crystal, space group, method, result
AgIr3, Pm-3m, DFT-LDA, unit cell volume 57.38 Å³; number of atoms in the cell 4; volume per atom 14.34 Å³
Cd5SSe2Te2, Cm, PET-OMat-S (machine-learned potential), unit cell volume 629.9 Å³; number of formula units Z 2; volume per atom 31.49 Å³
rock-salt ScS, Fm-3m, GGA-PBE, unit cell volume (Z = 4) 141.6 Å³
TiAsS4, P2/m, r2SCAN+D3(BJ), unit cell volume 118.9 Å³; number of formula units Z 1; volume per atom 19.81 Å³
AlB2N3, I-4m2, PW91, unit cell volume 88.66 Å³; number of formula units Z 2; volume per atom 7.388 Å³
Pd3PtS4, Fmmm, PET-OMAD-S (machine-learned potential), unit cell volume (32 atoms) 586.7 Å³
Pm4Bi2O9, C2/m, r²SCAN, unit cell volume (Z = 2) 466.5 Å³; volume per atom 15.55 Å³
CaGe3Se4, Pm, r²SCAN, unit cell volume 198.0 Å³; number of atoms in the cell 8; volume per atom 24.75 Å³
Ca17AgMo5TcO36, P1, r²SCAN, unit cell volume (Z = 1) 826.2 Å³; volume per atom 13.77 Å³
Pt8Ni2ZnHg, I4/mmm, GGA-PBEsol, unit cell volume 347.4 Å³; number of formula units Z 2
face-centered cubic platinum, -, PET-OMat-S (machine-learned potential), unit cell volume 62.50 Å³; number of atoms in the cell 4; volume per atom 15.63 Å³
SrBaHf2O6, P4/mmm, GGA-PBEsol, unit cell volume (10 atoms) 142.0 Å³